DFT results

crystal & symmetry & case & theory & result \\
\hline
CsNaMg2P2 & P4mm & - & HSE06 & calculated minimum direct band gap 1.89 eV; calculated E$_g$ (with SOC) 1.79 eV \\
NaAcSbH & P$\bar{6}$m2 & uniaxially strained by +2% along [0001], zero transverse strain & DSH+SOC & calculated minimum direct energy gap 1.451 eV \\
Cs$_2$PuO$_2$F$_4$ & C2/m & - & r²SCAN & Pu atomic magnetic moment μ(Pu) 1.66 μ_B; O atomic magnetic moment μ(O) -0.10 μ_B \\
Rb2U3Se8 & C2/m & - & r2SCAN+rVV10 & avg. Bader charge (Rb) 0.83 e; avg. Bader charge (U) 2.01 e; avg. Bader charge (Se) -0.96 e \\